Simulation summary

SevenNet-0 (machine-learned potential) run on Nb5IrRh4 in P4/mmm finished: volume of the unit cell (Z = 1) = 161.3 Å³
BEEF-vdW run on In in Cmcm finished: unit cell volume (4 atoms) = 116.2 Å³
vdW-DF2 run on Pr₂Te₄O₁₁ in C2/c finished: cell volume = 1155 Å³, number of formula units Z = 4, volume per atom = 16.98 Å³
EAM (force field) run on PtCu₃ in Pmmm (remark: doubtful: it relaxed to a cell whose proportions differ from the given one's by over 8%) finished: cell volume = 47.59 Å³, number of atoms in the cell = 4
MACE-MPA-0 (machine-learned potential) run on SrCuAgSnSSe₃ in P1 finished: cell volume V = 203.6 Å³, number of atoms in the cell = 8
r2SCAN+D3(BJ) run on La₄N₂S₃ in Pnnm finished: volume of the unit cell (18 atoms) = 419.4 Å³, volume per atom = 23.30 Å³
SCAN run on TiO₂ in P4₂/nmc finished: unit cell volume (6 atoms) = 58.62 Å³
r2SCAN run on BaPd(BO3)2 in R-3 finished: cell volume (hexagonal axes) = 372.6 Å³, number of atoms in the cell = 30
LDA run on Pb₂Mg₂SSe₃ in P4mm finished: cell volume = 187.9 Å³, number of formula units Z = 1, volume per atom = 23.49 Å³
LDA run on KHO in P21 finished: unit cell volume (6 atoms) = 71.16 Å³
HSE12s run on V2Zn5Pt in C222 (remark: doubtful: the cell isn't fully relaxed) finished: unit cell volume (Z = 2) = 244.5 Å³
PBEsol run on Sn2Ge3Si3 in R3m finished: volume of the unit cell (hexagonal axes) = 587.1 Å³, number of formula units Z = 3, volume per atom = 24.46 Å³
HSEsol run on Rb₂Zn₃TeS₃ in P2₁/c finished: unit-cell volume (Z = 4) = 931.0 Å³
revPBE+D3 run on Pb₇Bi₄Se₁₃ in C2/m (remark: D3 may have made this false) finished: unit cell volume (48 atoms) = 1398 Å³
Stillinger-Weber (force field) run on HgZn₃S₄ in R3m finished: volume of the conventional unit cell (hexagonal axes, 24 atoms) = 505.4 Å³
PET-MAD-S 1.6 (machine-learned potential) run on FrRbK₂OCl₂ in I4mm finished: volume of the conventional unit cell = 467.7 Å³, number of formula units Z = 2, volume per atom = 33.40 Å³